Compound	Symmetry	Method	E(VB) − E(VB−1) in the spin channel of the valence-band maximum [eV]
monoclinic SrY₂IrO₆	#14	r²SCAN	0.00
AuVS2	P63/mmc	r²SCAN	0.00
PaSiO4	I41/amd	r²SCAN	0.02
double perovskite barium manganese tungstate	-	r²SCAN+U	0.00
AgGa4Te7	Pmn21	r²SCAN+rVV10	0.02
trigonal PbCdNiF₆	#163	r²SCAN+U	0.04
La2RhRuO8	P-1	r²SCAN	0.01
monoclinic Ag₂CuFeF₇	#15	r²SCAN+U	0.00
orthorhombic Ba₂Sr₂Y₂Cu₆O₁₃	#42	r²SCAN	0.11
triclinic Sr₃Ca₅Mn₅Ti₃O₂₄	#1	r²SCAN+U	0.00
monoclinic LaAmBr₄	#15	r²SCAN+rVV10	0.00
rhombohedral vanadium dibromide	#166	r²SCAN+U+rVV10	0.00
Cs2MgNiCl6	P-3m1	r²SCAN+U+rVV10	0.06
rhombohedral InTi₄Te₈	#160	r²SCAN+rVV10	0.00
bandylite (Cu[B(OH)₄]Cl)	-	r²SCAN	0.00